vdW-DF3-opt1 run on AsTe2 (No. 12) (remark: without LO-TO splitting) finished: highest zone-center phonon frequency = 190 cm⁻¹
DFT (PBEsol) run on ScAu5 intermetallic (No. 216) (remark: without LO-TO splitting) finished: highest zone-center phonon frequency = 254 cm⁻¹
DFT (PBEsol) run on calcium aluminum oxide (Ca2AlO4) (No. 139) (remark: without LO-TO splitting) finished: highest zone-center phonon frequency = 759 cm⁻¹
hybrid DFT (HSE06) run on MgAlIn2 intermetallic (No. 119), +1.5% (001) biaxial strain (remark: without LO-TO splitting) finished: highest zone-center phonon frequency = 191 cm⁻¹
DFT (PBEsol) run on Mg4La4BiP3O2 (No. 38) (remark: without LO-TO splitting) finished: highest zone-center phonon frequency = 385 cm⁻¹
DFT (PBEsol) run on Li2PbGeS4 (I-42m), +1.2% uniaxial strain along [001] (remark: without LO-TO splitting) finished: highest zone-center phonon frequency = 394 cm⁻¹
rVV10 run on C20H10N2 (No. 2) (remark: without LO-TO splitting) finished: highest zone-center phonon frequency = 3134 cm⁻¹
DFT (PBEsol) run on Zr4RuPd (P4/mmm) (remark: without LO-TO splitting) finished: highest zone-center phonon frequency = 238 cm⁻¹